| crystal | symmetry | theory | result |
|---|---|---|---|
| Sr<sub>6</sub>Sn<sub>2</sub>O | P-3m1, #164 | DFT-PBEsol | unit cell volume (9 atoms) 277.9 Å³ |
| Ru<sub>2</sub>Ni<sub>3</sub>Al<sub>2</sub>Si<sub>3</sub> | Amm2, #38 | vdW-DF3-opt2 | unit cell volume (20 atoms) 239.6 Å³ |
| Li<sub>2</sub>MnBr<sub>4</sub> | I4<sub>1</sub>/amd, #141 | r²SCAN+U+rVV10 | volume of the unit cell (Z = 8) 1304 Å³; volume per atom 23.28 Å³ |
| Pt3Se4S2 | C2/m | rVV10 | volume of the conventional unit cell (18 atoms) 378.3 Å³ |
| As<sub>4</sub>S<sub>2</sub>TeSeCl<sub>4</sub> | Cm, #8 | HSE06+D3 | unit-cell volume (24 atoms) 632.1 Å³; volume per atom 26.34 Å³ |
| SrIn<sub>2</sub>P<sub>2</sub> | C2/m, #12 | PET-MAD-S 1.6 (machine-learned potential) | unit-cell volume (Z = 2) 264.3 Å³ |
| Co2PdSn4 | R-3m | DFT (LDA) | cell volume V (hexagonal axes) 379.2 Å³; number of formula units Z 3; volume per atom 18.06 Å³ |
| In<sub>2</sub>B<sub>3</sub>Sb<sub>5</sub> | R3m, #160 | DFT-HSE06 | cell volume V (hexagonal axes, Z = 3) 708.6 Å³; volume per atom 23.62 Å³ |
| YIr<sub>2</sub>O<sub>6</sub> | P-31m, #162 | DFT-r2SCAN | unit cell volume 112.1 Å³; number of atoms in the cell 9; volume per atom 12.46 Å³ |
| HfTiIn4Al6 | I-42m | DFT-HSE06 | unit-cell volume (24 atoms) 475.8 Å³; volume per atom 19.83 Å³ |
| delafossite AgAlO<sub>2</sub> | R-3m, #166 | DFT-r2SCAN | unit cell volume (hexagonal axes, 12 atoms) 125.1 Å³ |
| NaBaTiSbO<sub>6</sub> | P4/nmm, #129 | DFT-r2SCAN | unit cell volume 250.2 Å³; number of atoms in the cell 20 |